Calculated properties

Compound; Symmetry; Case; Method; Remark; Result
Fr2Pb(NO3)2Cl2; No. 141; -; r²SCAN; -; "computed lowest direct bandgap 3.28 eV; computed band gap in the presence of spin-orbit coupling 2.60 eV; computed minimum direct band gap with spin-orbit coupling 2.60 eV"
MoS2; No. 194; Mo-site Nb; r2SCAN+rVV10 with HSE06 band edges; "further charges may be stable; The perfect crystal gains by a distortion that a defect or a carrier set off in another calculation, so it is probably unstable at 0 K, and these numbers are for the undistorted form"; "number of unpaired electrons in the 0 charge state 1; number of unpaired electrons in the -1 charge state 0.00"
Rh on GaSb(110); -; -; r2SCAN with HSE06 band edges; "this method failed a lab check: a barrier's change between two contacts on one III–V crystal; this method failed a lab check: a barrier's change between two nitrides or other such compounds on Si or Ge"; "barrier height Φ_Bn 0.436 eV; barrier height Φ_Bp 0.101 eV"
Pd4Pt4Cu; No. 139; -; r²SCAN; -; D(E_F) with spin-orbit interaction 1.34 per eV per atom